crystal	symmetry	system	functional	remark	mean electronic relative permittivity	long-wavelength refractive index (mean over directions)
BaGaAs	P3m1	keeping the BaGaSb lattice	PBEsol	doubtful	22.55	4.748